First-principles data

| Formula | Space group | System | Theory | Result |
|---|---|---|---|---|
| tetragonal Cs₃PdF₅ | P4/mbm | - | r2SCAN+rVV10 | net magnetic moment 0.00 μB/atom |
| TiTaW | Imma | - | SevenNet-l3i5 (machine-learned potential) | lowest optical phonon at the zone centre (negative if imaginary) 90.33 cm⁻¹ |
| rhombohedral AsSbSeTe₂ | R3m | two-dimensional crystal, 2 monolayers | HSE06@PBE | calculated smallest direct gap 0.841 eV |
| trigonal AlBNP | P3m1 | - | PET-OMat-S+D3(BJ) (machine-learned potential) | mean lattice thermal conductivity at 300 K 186.7 W/(m K); lattice thermal conductivity across the c axis at 300 K 219.8 W/(m K); lattice thermal conductivity along the c axis at 300 K 120.6 W/(m K); mean lattice thermal conductivity at 300 K with a single isotope of each element 191.1 W/(m K) |